Computed values

At the DFT (r2SCAN) level, BiZrF7 [P21] shows a volume of the unit cell of 296.3 Å³ and a number of atoms in the cell of 18.

At the DFT-PBE level, monoclinic Mg2GeSiN4 [Pc] shows a cell volume (16 atoms) of 182.9 Å³.

According to PET-OMat-S (machine-learned potential), tetragonal Au2In3Sn [P-4m2] has a unit cell volume of 150.8 Å³ and a number of formula units Z of 1.

At the DFT (r2SCAN) level, monoclinic Sc2InN3 [C2/c] shows a cell volume V (Z = 4) of 283.3 Å³.

According to rev-vdW-DF2, MgGeO3 [P4mm] has a conventional cell volume of 57.16 Å³, a number of atoms in the cell of 5 and a volume per atom of 11.43 Å³.

At the DFT (r2SCAN) level, LaCrSe3 [Pnma] shows a conventional cell volume of 456.2 Å³ and a number of formula units Z of 4.

At the DFT (r2SCAN) level, tetragonal WNb6Pd [I4/mmm] shows a volume of the unit cell of 277.6 Å³, a number of formula units Z of 2 and a volume per atom of 17.35 Å³.

According to PET-OMat-S+D3(BJ) (machine-learned potential), luzonite AlGa3As4 [P-43m] has a volume of the conventional unit cell of 183.3 Å³, a number of formula units Z of 1 and a volume per atom of 22.91 Å³.

According to DFT (LDA), hexagonal SiC (silicon carbide) [P6_3/mmc] has a unit cell volume (4 atoms) of 33.00 Å³.

At the r2SCAN+SOC level, monoclinic In2Al2SbAs3 [Cm] shows a unit cell volume of 432.4 Å³ and a number of atoms in the cell of 16.

According to DFT (r2SCAN), TiAu2Ga [P63/mmc] has a unit-cell volume of 139.0 Å³ and a number of atoms in the cell of 8.

According to r2SCAN+U+rVV10, VF3·2H2O [P21/c] has a unit cell volume (Z = 4) of 360.8 Å³ and a volume per atom of 9.020 Å³.

At the RPBE level, orthorhombic SnSi3 [Imm2] shows a unit-cell volume of 391.4 Å³ and a number of formula units Z of 4.

At the DFT-PBEsol level, Cu3SbS4 [P-43m] shows a unit-cell volume (8 atoms) of 151.7 Å³ and a volume per atom of 18.96 Å³.

According to r2SCAN+rVV10, orthorhombic HgCl2·H2O [Cmc2_1] has a unit cell volume of 429.1 Å³, a number of formula units Z of 4 and a volume per atom of 17.88 Å³.

According to r2SCANh, tetragonal BaAgTeF [P4/nmm] has a unit cell volume of 200.2 Å³, a number of formula units Z of 2 and a volume per atom of 25.03 Å³.

According to DFT-PBEsol, trigonal In3Cu2Co2Sb3 [P3m1] has a unit-cell volume of 189.3 Å³ and a number of formula units Z of 1.

At the DFT (r2SCAN) level, monoclinic MgSi16O32 [P2/m] shows a unit cell volume of 827.1 Å³ and a number of formula units Z of 1.

At the DFT-PBEsol level, HfZrO4 [Cmmm] shows a unit-cell volume of 150.4 Å³ and a number of atoms in the cell of 12.

According to MS0, tetragonal Sc2ZnSb4 [P-4m2] has a conventional cell volume (Z = 1) of 166.2 Å³.

At the DFT (r2SCAN) level, triclinic K4ZnSi2O7 [P-1] shows a unit cell volume of 234.1 Å³ and a number of formula units Z of 1.

At the PET-OMat-S (machine-learned potential) level, YScPt [P4/nmm] shows a unit cell volume (6 atoms) of 139.7 Å³ and a volume per atom of 23.29 Å³.

At the MACE-MPA-0 (machine-learned potential) level, rhombohedral Si5C3Ge2 [R3m] shows a unit cell volume (hexagonal axes, Z = 3) of 444.3 Å³.

According to BEEF-vdW, tetragonal CrGaAl2 [I4/mmm] has a volume of the conventional unit cell of 115.9 Å³, a number of atoms in the cell of 8 and a volume per atom of 14.49 Å³.